First-principles data

At the r2SCAN meta-GGA level, Ca3Co7B2 (space group R-3m) shows a volume of 13.6 Å³ per atom.
According to r2SCAN+rVV10, Fr2LiSbCl6 (space group Fm-3m) has an electron effective mass of 0.74 electron masses.
According to r2SCAN+rVV10 with HSE06 band edges, F on S's site in CsCuS4 (space group P212121) (site 4a at 0.18 0.9 0.1) has a unpaired electrons (charge +1) of 0.00, a unpaired electrons (charge 0) of 1 and a unpaired electrons (charge -1) of 0.00.
According to r2SCAN meta-GGA, LiPt2CdH (space group P4/mmm) has a field gradient Vzz (Li) of -0.05 ×10²¹ V/m², a field gradient's asymmetry (Li) of 0.00, a quadrupole coupling size (Li) of 0.046 MHz, a highest NQR line (Li) of 0.023 MHz, a field gradient Vzz (Cd) of -9.74 ×10²¹ V/m² and a field gradient's asymmetry (Cd) of 0.00.
According to rVV10, C7H5NO5 (space group P-1) (remark: doubtful: the cell isn't fully relaxed) has an electron effective mass of 3.39 electron masses.
At the r2SCAN+rVV10 level, Cs3Ag2I7 (space group I4/mmm) shows an electrons per atom (filled shells, Cs 5p) of 6.0, a band centre from the Fermi level (filled shells, Cs 5p) of -7.64 eV, an electrons per atom (filled shells, Ag 4d) of 9.7, a band centre from the Fermi level (filled shells, Ag 4d) of -4.01 eV, an electrons per atom (filled shells, I 5p) of 5.5 and a band centre from the Fermi level (filled shells, I 5p) of -1.59 eV.
According to MS-PBEl, HfHgGa2 (space group P4/mmm) has a formation energy of -0.32 eV per atom.
According to DFT (PBEsol), Ba2Sc2P2N (space group I4/mmm) (remark: without LO-TO splitting) has a highest zone-center phonon of 472 cm⁻¹.
At the r2SCAN+U level, ferric niobate (space group I41md) shows a formation energy of -2.44 eV per atom.
According to r2SCAN meta-GGA, TiCoPt2 (space group P4/mmm) has a field gradient Vzz (Ti) of -0.82 ×10²¹ V/m², a field gradient's asymmetry (Ti) of 0.00, a quadrupole coupling size (Ti) of 4.91 MHz, a highest NQR line (Ti) of 1.05 MHz, a field gradient Vzz (Co) of 1.83 ×10²¹ V/m² and a field gradient's asymmetry (Co) of 0.00.
According to r2SCAN+rVV10 shifted to the HSE06 gap, Nd2H2I3Br (space group P3m1) has a refractive index at long wavelengths of 2.25, an electronic permittivity of 5.06, a refractive index at 589 nm of 2.35, a birefringence at long wavelengths of 0.041, a birefringence at 589 nm of 0.055 and a Abbe number of 17.
According to HISS+SOC, Ca4BiSeSI (space group I-4m2) (remark: doubtful: the cell and its end members may not have kept one structure) has an energy of mixing from Ca4BiSe2I and Ca4BiS2I in the I4/mmm structure of -2.320 meV/atom.
According to r2SCAN meta-GGA, Ag2ZrS3 (space group C2/m) has a gap slope with pressure of -69.1 meV/GPa, a theoretical gap slope with log volume of 1.74 eV, a theoretical least direct gap slope with log volume of 1.28 eV and a hydrostatic bulk modulus of 25.2 GPa.
According to r2SCAN meta-GGA, SrFe4Sn6 (space group Fmm2) has a resistivity times mean free path along worst axis of 28.6 ×10⁻¹⁶ Ω m² and a spin polarisation of current of 66 %.
At the r2SCAN meta-GGA level, ordered ScTe0.5Se0.5 (space group P-6m2) shows a states at the Fermi level per eV per atom of its element (Sc 3d) of 1.01, a states at the Fermi level per eV per atom of its element (Te 5s) of 0.005, a states at the Fermi level per eV per atom of its element (Te 5p) of 0.035 and a states at the Fermi level per eV per atom of its element (Se 4p) of 0.043.
At the DFT (PBEsol) level, the (110) surface of Fe2HfF8 (space group I-42m) (10.4 Å film) (remark: doubtful: the cell isn't fully relaxed) shows a surface ionization energy of 5.23 eV.